Simulation summary

- AgBiS2 [R-3m]: r²SCAN + SOC (remark: The undoped crystal's own electrons and holes change the coefficient by 10 μV/K or more up to 10¹⁹ per cm³ at 600 K and up to 10²⁰ at 900 K, and the second set's often at heavier doping and lower temperature too. Those values hang on the gap, and on giving electrons and holes the same relaxation time. r2SCAN usually makes a gap too narrow. HSE06 gives these bands a gap of 0.67 eV) undoped electrical conductivity over relaxation time at room temperature 0.0026 ×10¹⁸ per Ω m s, undoped electrical conductivity over relaxation time at 600 K 0.31 ×10¹⁸ per Ω m s, undoped electrical conductivity over relaxation time at 900 K 2.0 ×10¹⁸ per Ω m s
- ZrTaPt4 [C2/m]: DFT (r2SCAN) compression modulus 227 GPa
- KCuUS3 [Cmcm], (010) facet, K-terminated, with 2 S beneath: DFT (r2SCAN) tensile surface stress τ averaged over in-plane directions -0.2 N/m
- NiPt [I4_1/amd]: DFT (r2SCAN) compression modulus 233 GPa
- BeP2 [P41212], at 300 K: DFT (r2SCAN) median free path ℓ of the phonons that carry heat 370 nm, median group speed of heat-conducting phonon modes 4.6 km s⁻¹, τ_median of heat-conducting phonons 72 ps
- Tl2AgScF6 [I4/m]: DFT (r2SCAN) energy above the convex hull 0.0 meV per atom, cohesive energy per atom 4.36 eV/atom, volumetric mass density 6.63 g/cc, ΔE_f with SOC -2.688 eV/atom
- Tl2AgAl3Si3O12 [Cc]: DFT (r2SCAN) calculated smallest direct band-gap energy E_g,dir 3.69 eV
- C4H10CaN2O5 [P-1]: r²SCAN+rVV10 compression modulus 27 GPa
- CsRb2CuCl5 [Ibam]: r²SCAN+rVV10 shifted to the HSE06 gap calculated energy difference ΔE (absorption onset minus band gap) 0.06 eV, direct-transition absorption onset at α = 10 × 10⁴ cm⁻¹ 3.68 eV, direct contribution to the absorption coefficient at 589 nm 0.00 per μm, theoretical maximum power conversion efficiency of a 0.5 μm thick solar cell from direct absorption 13.0 %
- MnFe4N5 [I-4], j: 1.1, double counting: following, bands: r2scan, kelvin: 600: r²SCAN+DMFT at 600 K with J = 1.1 eV percentage of magnetic-ion-derived states at the poorer edge of the DMFT gap E_g, reported as 0 if E_g is zero or set by a wide band 0.00 %
- Ag3PO4 [P-43n]: hybrid DFT (HSE06) lattice parameter a 6.070 angstrom; vs expt.: a = 6 Å (cubic, H2_1 type)
- BiRuO5 [P-1]: r²SCAN+rVV10 volumetric mass density 6.87 g/cc, E_hull (compound itself excluded from the hull) 115 meV per atom, cohesive energy per atom 4.32 eV/atom, DOS(E_F) 0.08 per eV per atom
- SrSb2F12 [P-1]: r²SCAN+rVV10 maximum phonon frequency 725 cm⁻¹, highest Γ-point LO phonon wavenumber 725 cm⁻¹, average phonon frequency 303 cm⁻¹, Debye temperature from the first moment of the phonon density of states 581 K, largest phonon band gap 152 cm⁻¹, ZPE 56.3 meV per atom
- Ba4ZrN4 [P-1], temperature: 300 K: DFT (r2SCAN) lattice thermal conductivity along the a axis within a single 100 nm grain 1.0 W/(m·K), κ_L along b in a single 100 nm grain 0.87 W/(m·K), c-axis κ_ph within one 100 nm crystallite 0.95 W/(m·K)
- TeSe3O9 [Cc]: DFT (r2SCAN) electron Fröhlich coupling constant 5.01, binding energy of the electron polaron 288 meV, valence-band Fröhlich constant 9.72, average ħω_LO 53 meV
- NiGa2Te4 [P1], at 300 K: r²SCAN+rVV10 lattice thermal conductivity along the a axis 2.4 W/(m·K), b-axis lattice thermal conductivity 2.5 W/(m·K), phonon thermal conductivity parallel to c 3.0 W/(m·K)